Computed values

Calculations on tetragonal MoTaV2 in P4/mmm with r2SCAN yield a magnetic moment of 0.00 μB/formula unit. With PBE+D3, we obtain for cubic GaSe8V4 a magnetic moment per formula unit of 5.00 μB. Calculations on trigonal CGeSn in P-3m1 with r2SCAN yield a total spin moment of 0.00 μB/formula unit. With PBE, we obtain for trigonal Br2Cu2La3Os2 in P3m1 a magnetic moment per formula unit of 0.96 μB. With r²SCAN+rVV10, we obtain for ScZr2N3 in Immm a net magnetic moment of 0.00 μB/formula unit. With r2SCAN, we obtain for Sr24Hf5TiO36 in P-3 a magnetic moment of 0.00 μB/formula unit. Calculations on ZrSnO3 in R3m with r2SCAN yield a net magnetic moment of 0.00 μB per formula unit. With PBE, we obtain for tetragonal Cu2Sb in P4/nmm a net moment m per formula unit of 0.00 Bohr magnetons. Calculations on tetragonal AlCaLaO4 in I4mm with LDA yield a total magnetic moment of 0.00 μB/formula unit. Calculations on monoclinic AsCa2NZn in P21/m with r²SCAN+rVV10 yield a net magnetic moment of 0.00 μB per formula unit. With PBE, we obtain for hexagonal CoRh in P-6m2 a net magnetic moment of 2.48 μB/formula unit. Calculations on Th3V4O16 in P21 with r2SCAN yield a net moment per formula unit of 0.00 μB. Calculations on tetragonal Co2FeSn in P4/mmm with BLYP (remark: another spin order may be lower) yield a total spin moment per formula unit of 5.48 μB. Calculations on Zr3Fe2Rh in P4/mmm with TM yield a total spin moment of 0.96 μB per formula unit. Calculations on monoclinic Ca4MgN6Ti2 in C2/m with r2SCAN yield a magnetic moment per formula unit of 0.00 μB. With r²SCAN+U, we obtain for monoclinic Fe3Na3O16P4 in C2/c a magnetic moment of 0.00 μB/formula unit.